Simulation summary

formula & symmetry & method & result \\
\hline
monoclinic PdCdCu$_3$ & C2/c & r2SCAN+rVV10 & unit cell volume 271.2 Å³; number of atoms in the cell 20 \\
tetragonal Pt$_4$Cu & I4/m & MACE-MPA-0 (machine-learned potential) & unit cell volume 149.5 Å³; number of formula units Z 2 \\
tetragonal Cs$_2$AgSbI$_6$ & P4/mmm & PBE+D3 & unit cell volume (Z = 1) 447.2 Å³; volume per atom 44.72 Å³ \\
rhombohedral HgZnSeTe & R3m & LDA & unit cell volume (hexagonal axes) 328.9 Å³; number of atoms in the cell 12 \\